SrCaMg4Si2Sn2 [Amm2] was studied in PBEsol, where its volume equals 24.2 Å³ per atom.

Within PBEsol, CrB-type scandium monosilicide [Cmcm, No. 63] is found to have a lowest optical phonon at the zone centre (negative if imaginary) of 187.5 cm⁻¹.

Within PBEsol, Co6 Fe1 Pt7 [C2/m, No. 12] is found to have a density of states within about 0.4 eV of the Fermi level of 1.131 states/eV per atom, a spin polarisation near the Fermi level of -51.89 % and a largest spin moment on one atom of 2.914 μB.

TlCrGeSeS3 [P21/m] was studied in r²SCAN (remark: the magnetic order is undecided), where its largest atomic moment equals 2.74 μB, its magnetisation equals 0.21 T and its lead of parallel spins over the best other order equals 0.0 meV per magnetic atom.

Ir3 La8 Pt2 [P-1, No. 2] was studied in r²SCAN, where its plasma frequency equals 1.98 eV, its rms Fermi velocity equals 2.45 ×10⁵ m/s, its resistivity times mean free path equals 33.1 ×10⁻¹⁶ Ω m², its lowest plasma frequency equals 1.87 eV, its highest plasma frequency equals 2.03 eV and its resistivity times mean free path along best axis equals 30.4 ×10⁻¹⁶ Ω m².

Within HSE06, Cu1 S3 Sb1 Sr1 [P21/m, No. 11] is found to have an electronic permittivity of 7.80, a refractive index of 2.79, a birefringence of 0.510, a reflectance below the gap of 0.223 and an electronic polarisability of 22.8 Å³ per formula unit.

P63/mmc CuAlO2(10-10) on F-43m ZnSe(100) was studied in r²SCAN+rVV10, where its work of separation equals 0.53 J/m², its shortest distance across equals 2.10 Å and its interface dipole equals -0.94 eV.

Within r²SCAN, xanthoconite silver thioarsenite is found to have an electron density of states mass of 4.1 m_e, an effective density of conduction states at 300 K of 2.1e+20 per cm³, a distance to the next conduction band of 0.01 eV, a hole mass of 1.2 m_e, a hole density of states mass of 2.5 m_e and an effective density of valence states at 300 K of 9.7e+19 per cm³.

Cd5 S3 Te2 [I-4m2, No. 119] (-2.25% [001] uniaxial strain) was studied in PBEsol, where its lowest optical phonon at the zone centre (negative if imaginary) equals 27.19 cm⁻¹.

C2/m Al2O3(100) deposited on F-43m GaAs(110), lattice match 2 was studied in r²SCAN+rVV10 with HSE06 band edges, where its valence offset (film less substrate) equals -2.32 eV and its conduction offset (film less substrate) equals 3.01 eV. Experiment gives the interface of GaAs with Al2O3 a valence band offset of 3.67 eV (GaAs's edge is the higher, film, HR-XPS core-level) and a conduction band offset of 2.09 eV (Al2O3's edge is the higher, (100) face, ALD film on S-passivated n-GaAs, XPS and energy loss).

Ag1 Mg2 Pd5 [I4/mmm, No. 139] was studied in r²SCAN, where its absorption of a small sphere in water (400 to 700 nm) equals 19 μm²/μm³ and its absorption of a small sphere in water (700 to 1350 nm) equals 6.7 μm²/μm³.

Cmcm ScSi(001) deposited on P63mc AlN(11-20), lattice match 2 was studied in r²SCAN+rVV10, where its shortest distance across equals 1.82 Å and its interface dipole equals 0.0731 eV.